r2SCAN run on LaTi2Ir3 in P4/mmm finished: unit cell volume (Z = 1) = 103.0 Å³
r2SCANh run on In2TeSe2 in #109 finished: unit cell volume = 704.0 Å³, number of atoms in the cell = 20, volume per atom = 35.20 Å³
r2SCAN run on NaIn(SeO3)2 in #62 finished: volume of the unit cell (40 atoms) = 581.6 Å³
PBE run on ordered In0.5Ga0.5SbN2 in #160 finished: unit cell volume (hexagonal axes, 24 atoms) = 388.4 Å³
PET-OMAD-S (machine-learned potential) run on CdP4 in P21/c finished: conventional cell volume = 201.0 Å³, number of formula units Z = 2
PBEsol run on B20 manganese monosilicide finished: unit cell volume = 89.41 Å³, number of formula units Z = 4, volume per atom = 11.18 Å³
PBE run on tantalum digermanide in #180 finished: cell volume V = 147.6 Å³, number of atoms in the cell = 9
LDA run on AgCuIn2Se4 in I-4 finished: volume of the unit cell = 401.8 Å³, number of formula units Z = 2
LDA run on NbMo3S6Se2 in #156 finished: conventional cell volume = 213.5 Å³, number of formula units Z = 1
PET-OMat-S (machine-learned potential) run on CoMn7B4 in #38 finished: unit cell volume = 211.7 Å³, number of atoms in the cell = 24
PBE run on HfZrGe2O8 in #6 finished: unit cell volume = 143.0 Å³, number of formula units Z = 1
SevenNet-l3i5 (machine-learned potential) run on CoNi2Pd in #10 finished: unit cell volume = 48.69 Å³, number of formula units Z = 1, volume per atom = 12.17 Å³